CdGdRh$_{4}$ in F-43m was studied in r²SCAN, where its magnetization M equals 1.16 μB/atom.

Mn$_{2}$O$_{9}$Sr$_{3}$Ti in P-3m1 was studied in r2SCAN+U, where its magnetization M equals 0.00 μB/atom.